Simulation summary

Crystal & Symmetry & Case & Functional & Remark & Result \\
\hline
CaTe(100) on a SrCaSn(100) substrate & - & - & r2SCAN+rVV10 & - & interfacial work of separation 0.481 J m⁻²; closest atomic contact across the interface 3.22 Å; interface dipole 0.383 eV \\
CdTe (cadmium telluride) & - & gallium–indium complex (GaCd–InCd) & HSE & - & binding energy E_b (positive = bound) for p-type limit, E_F = E_v -0.31 eV; binding energy E_b (positive = bound) for E_F = E_v + E_g/2 -0.31 eV; binding energy E_b (positive = bound) for n-type limit, E_F = E_c 0.02 eV; binding energy E_b (positive = bound) for neutral pair from neutral constituents 0.02 eV \\
PdAu₃ & Pmm2 & neutral antisite palladium on the gold sublattice (PdAu) (site 2 of 3), cell size N_atoms = 32 & HSE & - & density of states within about 0.4 eV of the Fermi energy 0.260 states/eV per atom \\
Rb₂Se₃(010) & Cmc2₁ & Rb termination above Rb and 2 Se, from the bulk band edges & HSE & - & surface ionisation energy 3.69 eV \\
Mg₂Zr₃PdPt₂Al & Amm2 & - & r²SCAN & - & electronic DOS at the Fermi energy 0.55 per eV per atom \\
RbBaPS₄ & Pnma & - & HSE & - & theoretical smallest valence-to-conduction band separation at the same k-point 3.28 eV; theoretical band gap including spin-orbit coupling 3.26 eV \\
KCaYBr₆ & P3̄1c & - & HSE & - & theoretical smallest valence-to-conduction band separation at the same k-point 5.71 eV; theoretical band gap including spin-orbit coupling 5.54 eV; theoretical lowest direct bandgap including spin-orbit interaction 5.64 eV \\
CuMo₂SbO₈ & C2/c & - & r2SCAN+SOC & The undoped crystal's own electrons and holes change the coefficient by 10 μV/K or more up to 10¹⁹ per cm³ at 600 K and up to 10²⁰ at 900 K, and the second set's often at heavier doping and lower temperature too. Those values, of which some even have their sign reversed, hang on the gap, and on giving electrons and holes the same relaxation time. r2SCAN usually makes a gap too narrow. HSE06 gives these bands a gap of 1.51 eV; The holes are so heavy that they may hop rather than move in bands, which the calculation assumes & σ/τ at zero doping and T = 600 K 0.011 ×10¹⁸ per Ω m s; σ/τ at zero doping and T = 900 K 0.15 ×10¹⁸ per Ω m s \\
C₈H₈Cl₂O₄S & P1̄ & - & r2SCAN+rVV10 & - & incompressibility 13 GPa \\
La3Pt2Ag2Ge4 & Immm & - & r²SCAN & - & (ρλ)_max (worst transport axis) 21.6 ×10⁻¹⁶ Ω m² \\
FeNi₃S₄ & P4̄3m & - & PBEsol+SOC & - & total magnetic moment per atom 0.06 μ_B/atom \\
Rb2K3TcO6 & C2/m & - & r²SCAN & - & energy above the convex hull 0.0 meV per atom; cohesive energy (E_coh) 3.93 eV per atom; mass density 3.88 g/cm3 \\